Simulation summary

LuAlTeS2 (space group R-3m) | HSE06+D3 | unit cell volume (hexagonal axes, Z = 6) 767.4 Å³
orthorhombic Al₃In₅ (space group Amm2, no. 38) | PET-MAD-S 1.6 (machine-learned potential) | unit cell volume 356.7 Å³ | number of formula units Z 2